Calculated properties

r2SCAN+rVV10 predicts that Cs2IrBr4Cl2 (#139) (remark: may be too low, without LO-TO splitting) has an ω_max of 303 cm⁻¹.
r2SCAN gives Zr4ON3 (#65) an ω_max of 614 cm⁻¹, an average phonon frequency of 314 cm⁻¹, a Debye characteristic temperature from the first moment of the phonon spectrum of 602 K, a widest phononic band gap of 65 cm⁻¹, a zero-point energy of 58.4 meV/atom and a mass-specific isochoric heat capacity at 298 K of 0.382 J g⁻¹ K⁻¹.
r2SCAN+rVV10 gives Ba2SnSe2S2 (#11) an ω_max of 377 cm⁻¹, a highest Γ-point LO phonon wavenumber of 377 cm⁻¹, an average phonon frequency of 139 cm⁻¹, a Debye characteristic temperature from the first moment of the phonon spectrum of 267 K, a widest phononic band gap of 64 cm⁻¹ and a zero-point energy of 25.9 meV/atom.
r2SCAN+rVV10 predicts that LaPdBi (#216) has an ω_max of 143 cm⁻¹, a highest Γ-point LO phonon wavenumber of 138 cm⁻¹, an average phonon frequency of 97 cm⁻¹, a Debye characteristic temperature from the first moment of the phonon spectrum of 186 K, a widest phononic band gap of 10 cm⁻¹ and a zero-point energy of 18.0 meV/atom.